W3Ta2 (space group Fmmm) / r2SCAN meta-GGA / density of states within about 0.2 eV of the Fermi level 0.581 states/eV per atom
HfMnAs2 (hafnium manganese arsenide) (space group P6_3mc) / r2SCAN meta-GGA / formation energy -0.78 eV/atom